Computed values

UOTe (space group P4/nmm) / r²SCAN / net moment 0.67 μB per atom
Ba-Ca compound Ba5Ca (space group P-62m), (10-10) facet, film 19.1 angstroms in thickness / HSE12s (remark: doubtful: it includes the strain energy of another functional's geometry) / surface energy 0.33 J/m²
SrCoSe2O8 (space group R-3) / r²SCAN+U (remark: without LO-TO splitting) / top optical phonon 893 cm⁻¹
ZrPtGa (space group P-62m) / r²SCAN / density of states within about 0.4 eV of the Fermi level 0.331 states/eV per atom
BaUNbO6 (barium uranium niobium oxide) (space group P-31c) / r²SCAN+U / magnetisation 0.076 T
ordered TiGa0.5Al1.5 (space group Cmmm) / r²SCAN / states at the Fermi level per eV per atom of its element (Ti 3d) 0.86 / states at the Fermi level per eV per atom of its element (Ga 4s) 0.029 / states at the Fermi level per eV per atom of its element (Ga 4p) 0.13 / states at the Fermi level per eV per atom of its element (Al 3p) 0.12
Al6GaNAs6 (space group Cm) / PBEsol (remark: doubtful: the gap is so narrow that the bands may be inverted) / hole mass (harmonic mean over directions) 0.360 m_e
Yb-Ga compound YbGa4 (space group C2/m) / r²SCAN / energy of formation -0.43 eV per atom
C5H5BrN2 (space group P21/c) / r²SCAN+rVV10 / energy above hull 279 meV/atom / cohesive energy 4.76 eV/atom / density 2.04 g/cm³
CsCaNpCl6 (space group P-31c) / r²SCAN+rVV10 / site moments (Np) 3.68 μB
C14H20FNOS (space group P21) / r²SCAN+rVV10 / electron mass (along b) 2.0 m_e
Pr5CuBi3 (space group P63/mcm) / r²SCAN+rVV10 / field gradient Vzz (Cu) -1.87 ×10²¹ V/m² / field gradient's asymmetry (Cu) 0.00 / quadrupole coupling size (Cu) 9.97 MHz / highest NQR line (Cu) 4.98 MHz / field gradient Vzz (Bi) -10.5 ×10²¹ V/m² / field gradient's asymmetry (Bi) 0.93
Ni-Ru-Al compound Ni2RuAl3 (space group P4/mmm) / r²SCAN / permittivity at 633 nm (ε1) -1.7 / permittivity at 633 nm (ε2) 13
sillenite Bi12SiO20 / HSE06 / net moment 0.00 μB per atom
Zr-Au-Zn compound Zr2AuZn16 (space group R3m) / r²SCAN / net moment 0.00 μB per atom
emplectite (CuBiS2) / r²SCAN+rVV10 / distance to the next valence band 0.00 eV